Calculated properties

Task: estimate the DFT (r2SCAN) result for Mn2CoB2 (space group Cmmm, no. 65).
Answer: unit cell volume (Z = 2) 91.80 Å³

Task: estimate the DFT (r2SCAN) result for rutile TiO2 (space group P42/mnm).
Answer: unit-cell volume 62.70 Å³ and number of atoms in the cell 6

Task: estimate the hybrid DFT (HSE06) result for PtAuAl2 (space group P21/c, no. 14).
Answer: volume of the conventional unit cell (Z = 4) 261.1 Å³

Q: What does DFT (r2SCAN) give for WMoRuPt (space group Pmmm, no. 47)?
A: The volume of the unit cell is 59.48 Å³ and the number of formula units Z is 1.

Q: What does r²SCAN+U give for MnO (space group P1, no. 1)?
A: The volume of the unit cell (18 atoms) is 272.9 Å³ and the volume per atom is 15.16 Å³.

Task: estimate the DFT (r2SCAN) result for MgTaCo2 (space group Fm-3m, no. 225).
Answer: volume of the unit cell 216.3 Å³ and number of formula units Z 4

Task: estimate the DFT (r2SCAN) result for BBi3N (space group P2, no. 3).
Answer: volume of the conventional unit cell (20 atoms) 522.4 Å³ and volume per atom 26.12 Å³

Q: What does vdW-DF3-opt2 give for PtSi2 (space group Pnnm, no. 58)?
A: The unit cell volume is 96.61 Å³ and the number of formula units Z is 2.

Task: estimate the DFT (r2SCAN) result for Sm4PdO7 (space group P-1, no. 2).
Answer: cell volume (24 atoms) 344.2 Å³

Q: What does DFT (PBE) give for foordite (SnNb2O6)?
A: The cell volume (Z = 4) is 484.2 Å³.

Task: estimate the DFT (PBEsol) result for BaTiN2 (space group P4/nmm).
Answer: unit cell volume (Z = 2) 124.3 Å³

Task: estimate the DFT (r2SCAN) result for RbAgHfSeS2 (space group P21/m, no. 11).
Answer: cell volume (Z = 2) 303.8 Å³

Task: estimate the DFT (PBEsol) result for Sc3Sn (space group Pm-3m, no. 221).
Answer: unit-cell volume 87.88 Å³, number of atoms in the cell 4 and volume per atom 21.97 Å³

Task: estimate the hybrid DFT (HSE06) result for Sn7Si (space group R3m).
Answer: cell volume V (hexagonal axes, 24 atoms) 794.8 Å³

Task: estimate the PET-MAD-S 1.6 (machine-learned potential) result for Sc4InN5 (space group R-3m).
Answer: unit cell volume (hexagonal axes) 345.3 Å³, number of formula units Z 3 and volume per atom 11.51 Å³

Task: estimate the DFT (PBEsol) result for TiZn2 (space group P-62m, no. 189).
Answer: unit-cell volume 130.4 Å³ and number of formula units Z 3

Q: What does DFT (r2SCAN) give for Na2Cu7O2(SeO3)4Cl4 (space group P-1, no. 2)?
A: The cell volume V is 473.1 Å³, the number of atoms in the cell is 31 and the volume per atom is 15.26 Å³.

Task: estimate the hybrid DFT (HSE06) result for HfIrAg (space group Cmcm, no. 63).
Answer: unit cell volume (12 atoms) 212.2 Å³ and volume per atom 17.68 Å³

Q: What does r²SCAN+rVV10+SOC give for Pb2Zn3S3Se2 (space group R3m, no. 160)?
A: The unit-cell volume (hexagonal axes, Z = 3) is 762.9 Å³ and the volume per atom is 25.43 Å³.

Q: What does HSEsol give for Ba6CoNi2Ge3 (space group Cm, no. 8) (remark: doubtful)?
A: The unit cell volume (Z = 2) is 869.7 Å³.

Task: estimate the HSE12 result for LaPdTe (space group P-6m2).
Answer: unit-cell volume (3 atoms) 75.89 Å³

Task: estimate the hybrid DFT (HSE06) result for CuHg2GaS4 (space group I-4, no. 82).
Answer: unit cell volume (16 atoms) 354.4 Å³ and volume per atom 22.15 Å³

Q: What does DFT (PBEsol) give for Pt5Pd7 (space group Cm, no. 8)?
A: The cell volume V (Z = 2) is 352.6 Å³.

Task: estimate the DFT (r2SCAN) result for Cu3RuO4 (space group P2/m).
Answer: unit cell volume 91.84 Å³, number of formula units Z 1 and volume per atom 11.48 Å³